KEuCu2Te4 [P4mm], 151Eu Mössbauer spectrum; r2SCAN+rVV10; europium isomer shift referenced to EuF3: -11.1 mm/s; Eu quadrupole coupling constant: 0.80 mm/s; Vzz at the Eu nucleus: 0.64 ×10²¹ V/m²; EFG asymmetry parameter η at the Eu site: 0.00